compound  symmetry  theory  Cp at room temperature (PBEsol) [J/(mol K)]
GaAl7  P4/mmm  PBEsol, quasi-harmonic to first order, at constant pressure  194.4
Li2Ag4O3  C2/m  PBEsol, quasi-harmonic to first order, at constant pressure  198.9
LiSmHoAl  F-43m  PBEsol, quasi-harmonic to first order, at constant pressure  96.8
SrAlSi  P-6m2  PBEsol, quasi-harmonic to first order, at constant pressure, with the electrons' part, if any  70.2
Li3In  Fm-3m  PBEsol, quasi-harmonic to first order, at constant pressure, with the electrons' part, if any  93.6
TbNiPdP2  I-4m2  PBEsol, quasi-harmonic to first order, at constant pressure, with the electrons' part, if any  118.5
TaNb4Sb2Te2  C2/m  PBEsol, quasi-harmonic to first order, at constant pressure, with the electrons' part, if any  218.7
TiSnS3  Pnma  PBEsol, quasi-harmonic to first order, at constant pressure, with the electrons' part, if any  116.5
NbNi5Ga4  P-3m1  PBEsol, quasi-harmonic to first order, at constant pressure, with the electrons' part, if any  246
LuB4  P4/mbm  PBEsol, quasi-harmonic to first order, at constant pressure, with the electrons' part, if any  73.5
Al4NbCN4  P3m1  PBEsol, quasi-harmonic to first order, at constant pressure, with the electrons' part, if any  163
Ca5Ga3  I4/mcm  PBEsol, quasi-harmonic to first order, at constant pressure, with the electrons' part, if any  201.6
LaNi2P2  I4/mmm  PBEsol, quasi-harmonic to first order, at constant pressure, with the electrons' part, if any  119.5